Simulation summary

We ran r2SCAN on Ca2Pd2Ge [Fdd2] and found that its superconducting temperature at other mu star (0.10) is 0.00 K and its superconducting temperature at other mu star (0.16) is 0.00 K.
We ran r2SCAN on B2 PdCu and found that its superconducting temperature at other mu star (0.10) is 0.00 K and its superconducting temperature at other mu star (0.16) is 0.00 K.